DFT results

| compound | symmetry | functional | result |
|---|---|---|---|
| GaB3N4 | P-43m | TPSS | conventional cell volume 58.20 Å³; number of formula units Z 1; volume per atom 7.275 Å³ |
| MgCdSe2 | P-4m2 | SOGGA | conventional cell volume 107.7 Å³; number of formula units Z 1; volume per atom 26.93 Å³ |
| Ba3N2 | R-3c | DFT-r2SCAN | conventional cell volume (hexagonal axes, Z = 6) 795.0 Å³; volume per atom 26.50 Å³ |
| PdNi4Cu4 | I4/mmm | DFT-PBEsol | conventional cell volume 202.9 Å³; number of atoms in the cell 18 |
| Sr2AuBi | Fm-3m | DFT-r2SCAN | conventional cell volume 506.5 Å³; number of formula units Z 4 |
| LiMnCrF6 | C2/c | DFT-PBE | conventional cell volume (36 atoms) 529.9 Å³ |
| RuRhInSb4 | Pm | r2SCAN+rVV10 | conventional cell volume 315.7 Å³; number of formula units Z 2 |
| SnSi3 | Pmmn | DFT-HSE06 | conventional cell volume 186.7 Å³; number of formula units Z 2 |